Task: estimate the GGA-PBEsol result for PtNi₃SiGe₃ (Pm) ((001) in-plane biaxial strain of -2.4%, no out-of-plane cell relaxation).
Answer: DOS within ~0.2 eV of EF 0.309 states/eV per atom, strain-induced change in total energy 20.49 meV/atom and mean in-plane stress σ∥ (positive = tensile) -10.51 GPa

Q: What does r²SCAN give for GdPt2Be (Pnma)?
A: The density ρ is 14.11 g/cm³, the cohesive energy is 5.81 eV/atom and the density of states at the Fermi level is 0.38 per eV per atom.

Task: estimate the HSE06 result for Cu₂GaBS₄ (I4̄2m).
Answer: theoretical Eg 1.91 eV

Q: What does GGA-PBE give for ScGaN2 (P3m1)?
A: The elastic stiffness coefficient c33 is 189.6 GPa, the elastic stiffness coefficient c44 is 54.33 GPa, the Voigt-Reuss-Hill Poisson ratio ν_VRH is 0.329, the longitudinal sound velocity vl (polycrystalline) is 7.183 km/s, the speed of sound (shear waves, polycrystal) is 3.626 km/s and the Debye characteristic temperature from elastic data is 510.3 K.

Q: What does r²SCAN give for Re6Al3As (P4/nmm)?
A: The density ρ is 14.22 g/cm³, the energy relative to competing phases is 101 meV/atom, the cohesive energy is 6.10 eV/atom and the density of states at the Fermi level is 0.55 per eV per atom.

Task: estimate the GGA-PBE result for ordered Ga₀.₅Al₀.₅N (P3m1).
Answer: mh* (harmonic average over directions) 0.627 m_0

Q: What does r²SCAN give for GdCl3 (Cmcm)?
A: The maximum atomic magnetic moment μ_max is 6.96 Bohr magnetons, the magnetisation μ0M is 0.80 T and the ferromagnetic stabilization energy relative to the lowest competing magnetic order is 0.0 meV per magnetic atom.
Experimentally, GdCl3 (Y(OH)3 type, P63/m) has a saturation magnetisation of 0.844 T.

Task: estimate the r²SCAN result for silver subfluoride (Ag2F) (P-3m1) (+2% uniaxial strain along [1-100]).
Answer: min. optical phonon freq. at Γ (imag. as negative) 78.72 cm^-1

Task: estimate the r²SCAN result for Ti2Mo3S10 (Cm) (wavelength: 633, thickness: 10).
Answer: b* color value (+ yellow, − blue) -3, CIE 1976 a,b chroma 5, solar absorption efficiency of a flat surface 68 %, visible light transmission (VLT) at 10 nm film thickness 44 %, energy width of the hyperbolic regime 0.07 eV and ΔR between polarizations at 633 nm 17 points

Q: What does vdW-DF3-opt2 give for KF₅ (I4/mmm)?
A: The density ρ is 2.55 g/cm³ and the energy relative to competing phases is 5 meV/atom.

Task: estimate the GLLB-SC result for ordered CdS₀.₅Se₀.₅ (P4̄m2).
Answer: mh* (harmonic average over directions) 0.306 m_0

Task: estimate the non-SCC DFTB (tight binding) result for moissanite-6H (SiC) (uniaxial strain ∥ [0001]: +3%).
Answer: strain-induced change in total energy 10.23 meV/atom and uniaxial stress σ (positive in tension) 6.057 GPa